Compound; Space group; Method; Remark; Enthalpy of mixing ΔH_mix from the C2/m end members Cs3HSe2O8 and K3HSe2O8 [meV/atom]
Cs2KHSe2O8; C2/m, #12; AM05; doubtful: it includes the strain energy of another functional's geometry; 1.856